Calculated properties

With r2SCAN meta-GGA, we obtain for zircon DyVO4 (at T = 600 K) a cubic forces at classical thermal displacements percent of harmonic of 19, a four phonon percent of heat carrying phonons scattering of 12 and a tunnelling percent of conductivity of 12.
With r2SCAN+rVV10, we obtain for CdZnTeSe (#24) a field gradient Vzz (Te) of 5.61 ×10²¹ V/m², a field gradient's asymmetry (Te) of 0.10, a field gradient Vzz (Se) of -5.62 ×10²¹ V/m² and a field gradient's asymmetry (Se) of 0.01.
With r2SCAN meta-GGA, we obtain for Cu2AuSi (#62) a unscreened plasma energy of free electrons of 4.79 eV, a least unscreened plasma energy over polarisations of 4.18 eV, a lowest plasmon of 15.98 eV, a sunlight absorbed by an opaque piece of 40 %, a daylight through a 10 nm film of 22 % and a width of hyperbolic range of 0.00 eV.
With r2SCAN meta-GGA, we obtain for Sr3Ge2O7 (#139) a vibrational free energy (50 K) of 60 meV/atom, a vibrational free energy (100 K) of 58 meV/atom, a vibrational free energy (200 K) of 49 meV/atom, a vibrational free energy (298 K) of 32 meV/atom, a vibrational free energy (600 K) of -59 meV/atom and a vibrational free energy (1000 K) of -235 meV/atom.
With r2SCAN+rVV10, we obtain for Rb2MgHgI6 (#1) an energy above hull of 52 meV/atom, a cohesive energy of 2.41 eV/atom, a density of 4.68 g/cm³ and a formation energy with spin-orbit coupling of -1.104 eV/atom.
Calculations on the 119Sn Mössbauer resonance in LaSn5 (#71) with r2SCAN meta-GGA yield a mean isomer shift against CaSnO3 or SnO2 of 2.39 mm/s.
Calculations on CdZnGe2As4 (#82) (-0.8% uniaxial strain parallel to [001]) with DFT (PBEsol) yield an energy relative to the unstrained cell of 0.274 meV/atom and a uniaxial stress, positive in tension of -0.452 GPa.
Calculations on Y2MgTe4 (C2/m) with r2SCAN+rVV10 yield an elastic constant (C44) of 28.7 GPa, an elastic constant (C55) of 27.4 GPa, an elastic constant (C66) of 14.8 GPa, an elastic constant (C15) of -2.7 GPa, an elastic constant (C25) of 3.8 GPa and an elastic constant (C35) of 4.5 GPa.
With r2SCAN+U+rVV10, we obtain for TlCdVCl6 (#15) a magnetic moment of 0.0 μB per atom.
With r2SCAN+U, we obtain for AmWO4 (#15) a magnetic moment of 1.2 μB per atom.
Calculations on cubic ScPd3 (111) grown on rhombohedral LiCoO2 (0001) with r2SCAN+rVV10 (remark: this method failed a lab check: work of separation) yield a work of separation of 1.48 J/m².
With r2SCAN with HSE06 band edges, we obtain for Ge on As's site in zinc-blende GaAs (F-43m) (in the growth that favours it most) a formation energy with Fermi level in mid gap of 0.13 eV.
With r2SCAN meta-GGA, we obtain for Zr4ZnSb (#124) a states at the Fermi level of 0.84 per eV per atom.
Calculations on Pa2GeO6 (#11) with r2SCAN+rVV10 yield a shear modulus of 53 GPa and a Young's modulus of 141 GPa.
With r2SCAN+rVV10, we obtain for HoAgTe2 (#113) a nearest neighbours (Ag–Te) of 2.87 Å and a nearest neighbours (Ho–Te) of 3.00 Å.
Calculations on Cs3Li2PuBr9 (#164) with r2SCAN+U yield a sizes of spin moments (with spin-orbit coupling, Pu) of 3.83 μB.
Calculations on GaPbIO6 (#149) with r2SCAN meta-GGA yield a lowest optical phonon at the zone centre (negative if imaginary) of 78.98 cm⁻¹, a mean electronic relative permittivity of 4.128 and a long-wavelength refractive index (mean over directions) of 2.032.
Calculations on Li6CoCl8 (#225) with r2SCAN+U yield a shear modulus of 20.3 GPa, a Young's modulus of 49.9 GPa, a Poisson ratio of 0.23, a density of 2.38 g/cm³, a hydrostatic bulk modulus of 30.9 GPa and a universal anisotropy index of 0.13.
Calculations on LaAuCdAs2 (#156) with HSE06 hybrid DFT yield a formation energy of -0.8 eV per atom.
With r2SCAN+rVV10, we obtain for LiZr2RhIrCuSn2 (#160) a volume of 17 Å³ per atom.
Calculations on AgGaO2 (#33) with r2SCAN meta-GGA yield a median energy of the optical transitions of 6.699 eV.
Calculations on the 237Np Mössbauer spectrum of CsCoNpSe3 (Cmcm) with r2SCAN+rVV10 yield an isomer shift against NpAl2 (Np) of 8 mm/s.
Calculations on La2CuGaO6 (#155) with r2SCAN+U yield a largest atomic moment of 0.88 μB, a magnetisation of 0.00 T and a lead of parallel spins over the best other order of -266 meV per magnetic atom.
Calculations on interstitial C in amorphous HfSiO4 (mean over sites) with HSE06 hybrid DFT (remark: this method missed its lab check; a learned potential made the glass; only 3 of 6 sites gave a value) yield a vertical level above valence band (charge +2 to +1) of 5.05 eV and a vertical level below conduction band (charge +2 to +1) of 0.92 eV.
Calculations on LaNiZnGa2 (Imm2) with r2SCAN meta-GGA yield an elastic constant (C11) of 159 GPa, an elastic constant (C12) of 34.2 GPa, an elastic constant (C13) of 77.1 GPa, an elastic constant (C22) of 151 GPa, an elastic constant (C23) of 76.4 GPa and an elastic constant (C33) of 129 GPa.
With DFT (PBEsol), we obtain for MnIrPt6 (I4/mmm) (+2.4% biaxial strain in the (001) plane) a magnetic moment of 0.0 μB per atom.
Calculations on body-centered tetragonal In (101) grown on trigonal Co2AlSi2 (01-11), coincidence cell 3 with r2SCAN+rVV10 yield a work of separation of 1.88 J/m², a shortest distance across of 2.60 Å and a contact potential of -0.738 eV.
Calculations on Ba4Mg3In (#123) with r2SCAN meta-GGA (remark: metallic, and in good metals electrons carry most of the heat) yield a bulk over shear modulus of 1.53, a longitudinal sound speed of 3.04 km/s, a transverse sound speed of 1.79 km/s, a mean sound speed of 1.99 km/s, a Debye temperature of 172 K and a minimum lattice thermal conductivity of 0.31 W/(m K).
Calculations on a self-trapped electron in MgHgS2 (P3m1) with r2SCAN meta-GGA (remark: no self-trapped carrier was found) yield a trapping energy of 0.00 eV.
Calculations on LaAl0.5Lu0.5O3/PbZrO3 on NdScO3(001) with a dielectric-dependent hybrid + SOC (remark: this method failed a lab check: barrier for electrons) yield an electron barrier from the first layer into the second of -2.34 eV.
Calculations on F at the O position next to P at the Si position in low quartz (SiO2) with HSE06 hybrid DFT yield a binding energy (positive if they attract) (Fermi level at mid-gap) of 0.48 eV.
Calculations on Cs2PaCl2F4 (#12) with r2SCAN+rVV10 yield a magnetic moment of 0.1 μB per atom.